r²SCAN with spin–orbit coupling gives free carriers (electrons) in triclinic K$_{2}$H$_{7}$P$_{3}$O$_{9}$ in P$\bar{1}$ a thermopower at 900 K for a doping level of 1e+18 cm⁻³ of -745 μV K⁻¹, a thermopower at 900 K for a doping level of 1e+19 cm⁻³ of -547 μV K⁻¹, a thermopower at 900 K for a doping level of 1e+20 cm⁻³ of -348 μV K⁻¹ and a thermopower at 900 K for a doping level of 1e+21 cm⁻³ of -147 μV K⁻¹.

r²SCAN with spin–orbit coupling gives free carriers (electrons) in cubic ordered Cd$_{0.75}$Zn$_{0.25}$S in P$\bar{4}$3m a thermopower at 900 K for a doping level of 1e+18 cm⁻³ of -413 μV K⁻¹, a thermopower at 900 K for a doping level of 1e+19 cm⁻³ of -223 μV K⁻¹ and a thermopower at 900 K for a doping level of 1e+20 cm⁻³ of -81 μV K⁻¹.

r²SCAN with spin–orbit coupling predicts that p-type carriers in tetragonal AgPN$_{2}$ in I$\bar{4}$2d has a thermopower at 900 K for a doping level of 1e+18 cm⁻³ of 834 μV K⁻¹, a thermopower at 900 K for a doping level of 1e+19 cm⁻³ of 635 μV K⁻¹, a thermopower at 900 K for a doping level of 1e+20 cm⁻³ of 438 μV K⁻¹ and a thermopower at 900 K for a doping level of 1e+21 cm⁻³ of 250 μV K⁻¹.

HSE06 with spin–orbit coupling predicts that free carriers (electrons) in trigonal AlAgS$_{2}$ in P3m1 has a thermopower at 900 K for a doping level of 1e+18 cm⁻³ of -682 μV K⁻¹, a thermopower at 900 K for a doping level of 1e+19 cm⁻³ of -485 μV K⁻¹, a thermopower at 900 K for a doping level of 1e+20 cm⁻³ of -291 μV K⁻¹ and a thermopower at 900 K for a doping level of 1e+21 cm⁻³ of -114 μV K⁻¹.

r²SCAN with spin–orbit coupling predicts that p-type carriers in rhombohedral ScY$_{2}$LaSe$_{6}$ in R3 has a thermopower at 900 K for a doping level of 1e+18 cm⁻³ of 717 μV K⁻¹, a thermopower at 900 K for a doping level of 1e+19 cm⁻³ of 520 μV K⁻¹, a thermopower at 900 K for a doping level of 1e+20 cm⁻³ of 326 μV K⁻¹ and a thermopower at 900 K for a doping level of 1e+21 cm⁻³ of 156 μV K⁻¹.

HSE06 with spin–orbit coupling predicts that p-type carriers in tetragonal PdRb$_{3}$H$_{5}$ in P4/mbm has a thermopower at 900 K for a doping level of 1e+18 cm⁻³ of 654 μV K⁻¹, a thermopower at 900 K for a doping level of 1e+19 cm⁻³ of 456 μV K⁻¹, a thermopower at 900 K for a doping level of 1e+20 cm⁻³ of 263 μV K⁻¹ and a thermopower at 900 K for a doping level of 1e+21 cm⁻³ of 108 μV K⁻¹.

r²SCAN with spin–orbit coupling predicts that electrons in MgSO4 in Cmcm has a thermopower at 900 K for a doping level of 1e+18 cm⁻³ of -547 μV K⁻¹, a thermopower at 900 K for a doping level of 1e+19 cm⁻³ of -350 μV K⁻¹ and a thermopower at 900 K for a doping level of 1e+20 cm⁻³ of -166 μV K⁻¹.

HSE06 with spin–orbit coupling gives electrons in YSeS in Immm a thermopower at 900 K for a doping level of 1e+18 cm⁻³ of -686 μV K⁻¹, a thermopower at 900 K for a doping level of 1e+19 cm⁻³ of -495 μV K⁻¹, a thermopower at 900 K for a doping level of 1e+20 cm⁻³ of -297 μV K⁻¹ and a thermopower at 900 K for a doping level of 1e+21 cm⁻³ of -97 μV K⁻¹.

HSE06 with spin–orbit coupling gives electrons in SrPdF4 in I4/mcm a thermopower at 900 K for a doping level of 1e+18 cm⁻³ of -790 μV K⁻¹, a thermopower at 900 K for a doping level of 1e+19 cm⁻³ of -591 μV K⁻¹, a thermopower at 900 K for a doping level of 1e+20 cm⁻³ of -393 μV K⁻¹ and a thermopower at 900 K for a doping level of 1e+21 cm⁻³ of -200 μV K⁻¹.

r²SCAN with spin–orbit coupling predicts that free carriers (electrons) in monoclinic ordered CdSnSb$_{0.5}$P$_{1.5}$ in C2 (remark: The undoped crystal's own electrons and holes change the coefficient by 10 μV/K or more up to 10¹⁸ per cm³ at 900 K, and the second set's often at heavier doping and lower temperature too. Those values hang on the gap, and on giving electrons and holes the same relaxation time. r2SCAN usually makes a gap too narrow. HSE06 gives these bands a gap of 0.79 eV) has a thermopower at 900 K for a doping level of 1e+18 cm⁻³ of -220 μV K⁻¹, a thermopower at 900 K for a doping level of 1e+19 cm⁻³ of -151 μV K⁻¹ and a thermopower at 900 K for a doping level of 1e+20 cm⁻³ of -113 μV K⁻¹.

HSE06 with spin–orbit coupling predicts that p-type carriers in rhombohedral Ir$_{3}$ScSi$_{7}$ in R$\bar{3}$c has a thermopower at 900 K for a doping level of 1e+18 cm⁻³ of -19 μV K⁻¹, a thermopower at 900 K for a doping level of 1e+19 cm⁻³ of -10 μV K⁻¹ and a thermopower at 900 K for a doping level of 1e+20 cm⁻³ of 57 μV K⁻¹.

r²SCAN with spin–orbit coupling gives holes in BaBe2Si2O7 in Pmn21 (remark: The holes are so heavy that they may hop rather than move in bands, which the calculation assumes) a thermopower at 900 K for a doping level of 1e+18 cm⁻³ of 871 μV K⁻¹, a thermopower at 900 K for a doping level of 1e+19 cm⁻³ of 672 μV K⁻¹, a thermopower at 900 K for a doping level of 1e+20 cm⁻³ of 474 μV K⁻¹ and a thermopower at 900 K for a doping level of 1e+21 cm⁻³ of 276 μV K⁻¹.

r²SCAN with spin–orbit coupling predicts that free carriers (electrons) in lucabindiite (KAs$_{4}$O$_{6}$Cl) has a thermopower at 900 K for a doping level of 1e+18 cm⁻³ of -757 μV K⁻¹, a thermopower at 900 K for a doping level of 1e+19 cm⁻³ of -559 μV K⁻¹, a thermopower at 900 K for a doping level of 1e+20 cm⁻³ of -362 μV K⁻¹ and a thermopower at 900 K for a doping level of 1e+21 cm⁻³ of -175 μV K⁻¹.

r²SCAN with spin–orbit coupling predicts that holes in BaSbF5 in Pbcm has a thermopower at 900 K for a doping level of 1e+18 cm⁻³ of 758 μV K⁻¹, a thermopower at 900 K for a doping level of 1e+19 cm⁻³ of 559 μV K⁻¹, a thermopower at 900 K for a doping level of 1e+20 cm⁻³ of 362 μV K⁻¹ and a thermopower at 900 K for a doping level of 1e+21 cm⁻³ of 174 μV K⁻¹.

HSE06 with spin–orbit coupling gives free carriers (electrons) in rhombohedral Ca$_{3}$LiSbO$_{6}$ in R$\bar{3}$c a thermopower at 900 K for a doping level of 1e+18 cm⁻³ of -530 μV K⁻¹, a thermopower at 900 K for a doping level of 1e+19 cm⁻³ of -334 μV K⁻¹ and a thermopower at 900 K for a doping level of 1e+20 cm⁻³ of -153 μV K⁻¹.

r²SCAN with spin–orbit coupling gives electrons in Pr2NCl3 in Ibam a thermopower at 900 K for a doping level of 1e+18 cm⁻³ of -749 μV K⁻¹, a thermopower at 900 K for a doping level of 1e+19 cm⁻³ of -551 μV K⁻¹, a thermopower at 900 K for a doping level of 1e+20 cm⁻³ of -353 μV K⁻¹ and a thermopower at 900 K for a doping level of 1e+21 cm⁻³ of -160 μV K⁻¹.

HSE06 with spin–orbit coupling predicts that p-type carriers in orthorhombic Al$_{3}$YSrO$_{7}$ in Cmm2 (remark: The holes are so heavy that they may hop rather than move in bands, which the calculation assumes) has a thermopower at 900 K for a doping level of 1e+18 cm⁻³ of 828 μV K⁻¹, a thermopower at 900 K for a doping level of 1e+19 cm⁻³ of 630 μV K⁻¹, a thermopower at 900 K for a doping level of 1e+20 cm⁻³ of 432 μV K⁻¹ and a thermopower at 900 K for a doping level of 1e+21 cm⁻³ of 238 μV K⁻¹.

r²SCAN with spin–orbit coupling predicts that free carriers (electrons) in rhombohedral TlIO$_{3}$ in R3m has a thermopower at 900 K for a doping level of 1e+18 cm⁻³ of -562 μV K⁻¹, a thermopower at 900 K for a doping level of 1e+19 cm⁻³ of -366 μV K⁻¹, a thermopower at 900 K for a doping level of 1e+20 cm⁻³ of -183 μV K⁻¹ and a thermopower at 900 K for a doping level of 1e+21 cm⁻³ of -81 μV K⁻¹.

r²SCAN with spin–orbit coupling predicts that holes in La2N2S in C2/c (remark: The undoped crystal's own electrons and holes change the coefficient by 10 μV/K or more up to 10¹⁹ per cm³ at 900 K, and the second set's often at heavier doping and lower temperature too. Those values hang on the gap, and on giving electrons and holes the same relaxation time. r2SCAN usually makes a gap too narrow. HSE06 gives these bands a gap of 1.26 eV) has a thermopower at 900 K for a doping level of 1e+18 cm⁻³ of 162 μV K⁻¹, a thermopower at 900 K for a doping level of 1e+19 cm⁻³ of 493 μV K⁻¹, a thermopower at 900 K for a doping level of 1e+20 cm⁻³ of 349 μV K⁻¹ and a thermopower at 900 K for a doping level of 1e+21 cm⁻³ of 158 μV K⁻¹.

r²SCAN with spin–orbit coupling predicts that p-type carriers in tetragonal ordered SrTe$_{0.8}$S$_{0.2}$ in I4/mmm has a thermopower at 900 K for a doping level of 1e+18 cm⁻³ of 588 μV K⁻¹, a thermopower at 900 K for a doping level of 1e+19 cm⁻³ of 391 μV K⁻¹, a thermopower at 900 K for a doping level of 1e+20 cm⁻³ of 208 μV K⁻¹ and a thermopower at 900 K for a doping level of 1e+21 cm⁻³ of 81 μV K⁻¹.

HSE06 with spin–orbit coupling gives electrons in Ge5Te4Se in C2/m a thermopower at 900 K for a doping level of 1e+19 cm⁻³ of -134 μV K⁻¹, a thermopower at 900 K for a doping level of 1e+20 cm⁻³ of -288 μV K⁻¹ and a thermopower at 900 K for a doping level of 1e+21 cm⁻³ of -153 μV K⁻¹.

r²SCAN with spin–orbit coupling predicts that p-type carriers in orthorhombic Ag$_{2}$BO$_{2}$F in Cmcm has a thermopower at 900 K for a doping level of 1e+18 cm⁻³ of 773 μV K⁻¹, a thermopower at 900 K for a doping level of 1e+19 cm⁻³ of 577 μV K⁻¹, a thermopower at 900 K for a doping level of 1e+20 cm⁻³ of 378 μV K⁻¹ and a thermopower at 900 K for a doping level of 1e+21 cm⁻³ of 179 μV K⁻¹.

HSE06 with spin–orbit coupling predicts that free carriers (electrons) in rhombohedral PbBaF$_{6}$ in R$\bar{3}$ has a thermopower at 900 K for a doping level of 1e+18 cm⁻³ of -608 μV K⁻¹, a thermopower at 900 K for a doping level of 1e+19 cm⁻³ of -411 μV K⁻¹, a thermopower at 900 K for a doping level of 1e+20 cm⁻³ of -220 μV K⁻¹ and a thermopower at 900 K for a doping level of 1e+21 cm⁻³ of -71 μV K⁻¹.

HSE06 with spin–orbit coupling gives p-type carriers in rhombohedral RhBi$_{2}$AgO$_{6}$ in R3 a thermopower at 900 K for a doping level of 1e+18 cm⁻³ of -153 μV K⁻¹, a thermopower at 900 K for a doping level of 1e+19 cm⁻³ of 380 μV K⁻¹, a thermopower at 900 K for a doping level of 1e+20 cm⁻³ of 398 μV K⁻¹ and a thermopower at 900 K for a doping level of 1e+21 cm⁻³ of 203 μV K⁻¹.